Cd1 Cl4 O2 Tb2 [P-3m1, No. 164]; r2SCAN+rVV10; ρ_calc 5.28 g cm⁻³; E_hull (compound itself excluded from the hull) 17 meV per atom
As1 H7 Si7 [P1, No. 1]; r2SCAN+rVV10; ρ_calc 2.01 g cm⁻³; E_hull (compound itself excluded from the hull) 40 meV per atom; cohesive energy (E_coh) 3.52 eV per atom
palladium diselenide [C2/c, No. 15]; r2SCAN+rVV10; ρ_calc 7.16 g cm⁻³; cohesive energy (E_coh) 3.61 eV per atom; total density of states (TDOS) at E_F 0.043 per eV per atom [measured: PdSe2 (distorted pyrite-type orthorhombic, Pbca): density 6.77 g/cm³]
Ag3 Cl1 Ge1 S3 [P2₁, No. 4]; r2SCAN+rVV10; ρ_calc 5.08 g cm⁻³; E_hull (compound itself excluded from the hull) 34 meV per atom; cohesive energy (E_coh) 3.37 eV per atom